- ZnNi₅ intermetallic (space group Cmmm): DFT (PBEsol) magnetic moment 1.93 μB per formula unit
- ScSiO₂(PO₄) (space group P1): PBE0 magnetic moment 0.00 μB per formula unit
- CsCl-type TmAu (space group Pm3̄m): DFT (PBE) (remark: 4f moments left out) total spin moment 0.00 μB per formula unit
- Ti₂Pd₅Cu intermetallic (space group I4/mmm): BEEF-vdW (remark: other calculations of this phase find no net moment) total spin moment 1.10 μB/formula unit
- Sr₅Ag₂In intermetallic (space group I4/mcm): r2SCAN meta-GGA net magnetisation per formula unit 0.29 μB
- Ag₂Nb₄O₁₁ (silver niobium oxide) (space group Cc): r2SCAN meta-GGA magnetic moment 0.00 μB/formula unit
- LiMgHf₂HgB₇ (space group P3̄m1): r2SCAN meta-GGA magnetic moment per formula unit 0.00 μB
- Na₃Au₃Bi₂ intermetallic (space group R3̄m): r2SCAN+rVV10 magnetic moment 0.00 μB/formula unit
- Ti₅Ge₃ (titanium germanide) (space group P6₃/mcm): DFT-LDA net magnetisation per formula unit 0.00 μB
- ScHf2CN2 (space group P4/nmm): r2SCAN meta-GGA magnetic moment 0.00 μB per formula unit
- Ba₄Sr₄Ca₅ intermetallic (space group I4/m): r2SCAN meta-GGA magnetic moment per formula unit 0.41 μB
- LiLaMn2F8 (space group I422): r2SCAN meta-GGA net moment per formula unit 0.00 μB
- K2NaWF6 (space group Fm-3m): r2SCAN meta-GGA (remark: the magnetic order is undecided) magnetic moment 0.00 μB/formula unit
- ZrPt₂Sn₃ intermetallic (space group P4̄m2): r2SCAN+rVV10 net moment per formula unit 0.00 μB
- ScNb₃O₆ (scandium niobium oxide) (space group Cm): r2SCAN meta-GGA magnetic moment 0.00 μB/formula unit
- TaMoCo5Pt (space group P1): DFT (PBEsol) (remark: another spin order may be lower) total magnetic moment 1.78 μB per formula unit
- CaZr2F11 (space group Ibam): r2SCAN meta-GGA net magnetic moment 1.00 μB per formula unit
- Ba₂Be₂P₃ (barium beryllium phosphide) (space group C2/m): r2SCAN+rVV10 magnetic moment 0.00 μB/formula unit
- Zr2S3 (space group Fddd): r2SCAN meta-GGA total magnetic moment 0.00 μB per formula unit
- Ti₃BN (space group C2/m): r2SCAN meta-GGA total spin moment per formula unit 0.00 μB
- MnNiAs (manganese nickel arsenide) (space group Pnma): r2SCAN meta-GGA total magnetic moment per formula unit 4.0 μB
- B2 RhFe (space group Pm3̄m): DFT (PBE) total spin moment 4.22 μB per formula unit
- BaFe₄As₄ (barium iron arsenide) (space group P4/mmm): DFT (PBEsol) magnetic moment 0.00 μB per formula unit
- Cu12Sb4S13 (space group I-43m): vdW-DF2 net moment per formula unit 1.66 μB